Computed values

tetragonal Sr₃Si₄ in P4₂/mnm / r2SCAN shifted to the HSE06 gap / computed optical absorption onset relative to E_g 0.28 eV / direct absorption onset at α = 10 μm⁻¹ 0.84 eV / α_dir(589 nm) 46 per μm / ideal solar conversion efficiency of a 0.5 micron thick PV cell without phonon-assisted absorption 7.4 %
CdBr₂/WSi₂N₄ heterobilayer / r2SCAN+rVV10 with HSE06 band edges / barrier height for electrons going from the bottom layer to the top layer -0.598 eV
tetragonal AgIr₂F₁₁ in I4/mcm / r2SCAN / bulk modulus 33 GPa
tetragonal Ni₂TeO₆ in P4₂/mnm / r2SCAN+U / magnetisation μ_0M 0.26 T / Fermi-level spin polarization 100 %
monoclinic Ca₅SnS₆ in C2/m / r2SCAN / vib. free energy (50 K) 34 meV per atom / vib. free energy (100 K) 31 meV per atom / vib. free energy (200 K) 15 meV per atom / vib. free energy (298 K) -12 meV per atom / vib. free energy (600 K) -137 meV per atom / vib. free energy (1000 K) -362 meV per atom
monoclinic TiAu₆In₂ in C2/m / r2SCAN / magnitude of e²qQ/h at the In site 147 MHz / highest ν_NQR(In) 23.5 MHz
hexagonal SnVSe₂ in P6₃/mmc / r2SCAN + SOC / m_orb(V) for M ∥ a -0.009 Bohr magnetons
tetragonal Zr₂Nb₂Au in I4/mmm / r2SCAN / bare intraband plasma frequency ħω_p 4.40 eV / unscreened plasma energy (minimum over polarisation directions) 3.62 eV / quasi-static Q_LSPR (−ε_1/ε_2) at 633 nm 0.24 / solar absorptance of an opaque sample 36 % / daylight transmittance of a 10 nm film 19 % / mean ε2 over 800–2500 nm (interband only, no Drude term) 52